## CuInTiS₄ (copper indium titanium sulfide) (Imma), (011) slab, outermost layer a half-occupied layer of In, subsurface Cu
r²SCAN results
mean of the two principal surface stresses (tension positive): 0.2 N/m

## V-Ir-Pd compound V₆IrPd (Pm3̄)
r²SCAN results
ΔH_f: -0.35 eV atom⁻¹

## Ba₂CdThTe₅ (barium cadmium thorium telluride) (Cmc2₁)
r2SCAN+rVV10 results
electric field gradient (EFG) V_zz at cadmium nuclei: 12.3 ×10²¹ V/m²
asymmetry parameter η of the Cd EFG tensor: 0.47
electric field gradient (EFG) V_zz at thorium nuclei: -11.8 ×10²¹ V/m²
asymmetry parameter η of the Th EFG tensor: 0.77
absolute value of eQV_zz/h at the thorium nucleus: 889 MHz
highest pure quadrupole resonance frequency of thorium: 244 MHz

## Y-Pd-Sn compound YPd₄Sn₃ (Pm)
r²SCAN results
bulk modulus B: 113 GPa

## Sc-Al compound Sc₃Al₄ (Immm)
r²SCAN results
volume-normalised absorption cross-section of a small spherical particle in water over 400–700 nm: 17 μm²/μm³
volume-normalised absorption cross-section of a small spherical particle in water over 700–1350 nm: 5.8 μm²/μm³

## Ta-Cu-Zn compound Ta₂CuZn₃ (P6₃/mmc)
r²SCAN results
ε_1 at 633 nm: -5.3
ε_2 at 633 nm: 17

## Pt2Tl3 (P-3m1)
HSE results
computed band-gap energy: 0.00 eV

## GeNi₄Sb₃Y₂ (P4̄m2)
r²SCAN results
density of electronic states at ε_F: 0.45 per eV per atom

## Y₄ScS₇ (yttrium scandium sulfide) (Cm)
r²SCAN results
Sc–S nearest-neighbor distance: 2.56 Å
Y–S nearest-neighbor distance: 2.68 Å

## 3R-MoTe2 (R3m), Te on Mo's site
r2SCAN+rVV10 with HSE06 band edges results
remark: further charges may be stable
unpaired electron number in the q = 0 state: 0.00
unpaired electron number in the q = -1 state: 1
unpaired electron number in the q = -2 state: 0.00

## RbKHg₂Cl₆ (rubidium potassium mercury chloride) (C2/c)
r2SCAN+rVV10 results
electric field gradient (EFG) V_zz at rubidium nuclei: -2.36 ×10²¹ V/m²
asymmetry parameter η of the Rb EFG tensor: 0.20
absolute value of eQV_zz/h at the rubidium nucleus: 7.63 MHz
highest pure quadrupole resonance frequency of rubidium: 3.84 MHz
electric field gradient (EFG) V_zz at potassium nuclei: -1.84 ×10²¹ V/m²
asymmetry parameter η of the K EFG tensor: 0.46

## La-Pt-Zn compound LaPt₂Zn₃ (P6/mmm)
r²SCAN results
interband part of Im ε(ω) at a photon energy of 0.5 eV: 69
interband part of Im ε(ω) at a photon energy of 0.75 eV: 40
interband part of Im ε(ω) at a photon energy of 1 eV: 32
interband part of Im ε(ω) at a photon energy of 1.25 eV: 19
interband part of Im ε(ω) at a photon energy of 1.5 eV: 12
interband part of Im ε(ω) at a photon energy of 2 eV: 9.2

## BPN3H9 (P21/c)
r2SCAN+rVV10 results
stiffness coefficient c11: 20.8 GPa
stiffness coefficient c12: 2.4 GPa
stiffness coefficient c13: 6.2 GPa
stiffness coefficient c22: 30.2 GPa
stiffness coefficient c23: 3.7 GPa
stiffness coefficient c33: 28.7 GPa

## 4H-CSi, sulfur on the carbon site neighboring sulfur on the carbon site (SC–SC)
HSE results
remark: shallow levels aren't counted
most negative stable charge state: 0 e

## Rb2SrPa2O7 (I4/mmm)
HSE results
computed smallest direct band-gap energy E_g,dir: 5.15 eV
computed E_g (with SOC): 4.66 eV
computed direct gap E_g,dir with spin-orbit coupling included: 4.69 eV

## Al₂GeN₄Zn (I4̄2m)
r²SCAN results
1D u_rms(Zn) at 0 K: 0.039 Å
1D u_rms(Al) at 0 K: 0.042 Å
1D u_rms(Ge) at 0 K: 0.032 Å
1D u_rms(N) at 0 K: 0.048 Å